Calculated properties

At the HSE level, Y2CuAu (Fm-3m) shows a lowest optical phonon at the zone centre (negative if imaginary) of 53.54 cm⁻¹.